Simulation summary

Zn4TiZr (space group Pmmm, #47) | r2SCAN | quadrupole coupling size (Ti) 34.9 MHz | highest NQR line (Ti) 7.48 MHz
GaLa3N (space group Imma, #74) | r²SCAN+rVV10 | quadrupole coupling size (N) 0.045 MHz | highest NQR line (N) 0.034 MHz
C14H18Cl2N2O2Pd (space group P21/c) | r²SCAN+rVV10 | quadrupole coupling size (O) 10.7 MHz | highest NQR line (O) 2.95 MHz | field gradient Vzz (Cl) 15.8 ×10²¹ V/m² | field gradient's asymmetry (Cl) 0.12 | quadrupole coupling size (Cl) 31.3 MHz | highest NQR line (Cl) 15.7 MHz
SrTlKCl6 (space group P-31c, #163) | r²SCAN+rVV10 | quadrupole coupling size (Cl) 24.9 MHz | highest NQR line (Cl) 12.7 MHz
PdMg3La (space group P2_1/m, #11) | r2SCAN | quadrupole coupling size (Pd) 170 MHz | highest NQR line (Pd) 48.5 MHz
ZnCuNi2 (space group P4/mmm, #123) | r2SCAN | quadrupole coupling size (Cu) 3.77 MHz | highest NQR line (Cu) 1.88 MHz | field gradient Vzz (Zn) 0.63 ×10²¹ V/m² | field gradient's asymmetry (Zn) 0.00 | quadrupole coupling size (Zn) 1.85 MHz | highest NQR line (Zn) 0.556 MHz
Pt6RuNb2 (space group C2/m, #12) | r2SCAN | quadrupole coupling size (Ru) 59.1 MHz | highest NQR line (Ru) 17.4 MHz
ZnK2GeS4 (space group I-4, #82) | r²SCAN+rVV10 | quadrupole coupling size (Ge) 17.5 MHz | highest NQR line (Ge) 2.92 MHz | field gradient Vzz (S) 14.4 ×10²¹ V/m² | field gradient's asymmetry (S) 0.30 | quadrupole coupling size (S) 24.2 MHz | highest NQR line (S) 12.3 MHz
NbScMg2O6 (space group R3, #146) | r2SCAN | quadrupole coupling size (Nb) 31.0 MHz | highest NQR line (Nb) 5.17 MHz
AlCuLaSi2 (space group I-4m2, #119) | r2SCAN | quadrupole coupling size (Cu) 10.5 MHz | highest NQR line (Cu) 5.26 MHz | field gradient Vzz (Al) -1.16 ×10²¹ V/m² | field gradient's asymmetry (Al) 0.00 | quadrupole coupling size (Al) 4.11 MHz | highest NQR line (Al) 1.23 MHz
Ti3Zn2In2 (space group Cmmm) | r2SCAN | quadrupole coupling size (In) 217 MHz | highest NQR line (In) 35.7 MHz
RbNaTcCl6 (space group P-31c) | r²SCAN+rVV10 | quadrupole coupling size (Na) 0.965 MHz | highest NQR line (Na) 0.482 MHz | field gradient Vzz (Tc) -0.29 ×10²¹ V/m² | field gradient's asymmetry (Tc) 0.00 | quadrupole coupling size (Tc) 0.899 MHz | highest NQR line (Tc) 0.150 MHz
SrMoF7 (space group P21) | r²SCAN+U | quadrupole coupling size (Mo) 9.87 MHz | highest NQR line (Mo) 2.78 MHz
LaCoRhGa2 (space group P21/m) | r2SCAN | quadrupole coupling size (Co) 50.9 MHz | highest NQR line (Co) 10.9 MHz | field gradient Vzz (Rh) 8.80 ×10²¹ V/m² | field gradient's asymmetry (Rh) 0.06
C6H4N2O10Zn (space group C2/c, #15) | r²SCAN+rVV10 | quadrupole coupling size (N) 0.955 MHz | highest NQR line (N) 0.869 MHz
NiRb2HCl6 (space group C2/m, #12) | r²SCAN+U+rVV10 | quadrupole coupling size (Ni) 38.1 MHz | highest NQR line (Ni) 19.1 MHz | field gradient Vzz (H) 0.65 ×10²¹ V/m² | field gradient's asymmetry (H) 0.01 | quadrupole coupling size (H) 0.045 MHz | highest NQR line (H) 0.034 MHz
clinopyroxene CoCaGe2O6 | r²SCAN+U | quadrupole coupling size (Co) 95.8 MHz | highest NQR line (Co) 19.5 MHz | field gradient Vzz (Ge) -11.3 ×10²¹ V/m² | field gradient's asymmetry (Ge) 0.59 | quadrupole coupling size (Ge) 53.4 MHz | highest NQR line (Ge) 8.64 MHz